When monoclinic AgCa2SbS4 (P2/m) is calculated with r2SCAN, the unit-cell volume (8 atoms) is 179.2 Å³ and the volume per atom is 22.40 Å³.